First-principles data

AlVTe<sub>2</sub>O<sub>8</sub> (space group P2<sub>1</sub>/c, No. 14) | PBE+U | unit cell volume (48 atoms): 672.0 Å³
L11 PtAg (space group R-3m, No. 166) | DFT (PBEsol) | unit cell volume (hexagonal axes, 6 atoms): 93.64 Å³
ordered P<sub>2</sub>Se<sub>0.25</sub>S<sub>0.75</sub> (space group Cm, No. 8) | vdW-DF3-opt2 | unit cell volume: 478.4 Å³ | number of atoms in the cell: 24
Hg<sub>3</sub>Cd<sub>8</sub>ZnS<sub>12</sub> (space group P1, No. 1) | HSEsol | unit cell volume (Z = 1): 580.8 Å³ | volume per atom: 24.20 Å³
BSb (space group Fmm2, No. 42) | rev-vdW-DF2 (remark: doubtful) | unit cell volume (Z = 4): 183.9 Å³ | volume per atom: 22.99 Å³
Ag | WC | unit cell volume (4 atoms): 67.51 Å³ | volume per atom: 16.88 Å³
ZnO (space group I4cm, No. 108) | HSE06 hybrid DFT | unit cell volume: 214.0 Å³ | number of formula units Z: 8
Li<sub>2</sub>SrPbV<sub>2</sub>O<sub>8</sub> (space group P-4, No. 81) | r2SCAN meta-GGA | unit cell volume: 193.2 Å³ | number of atoms in the cell: 14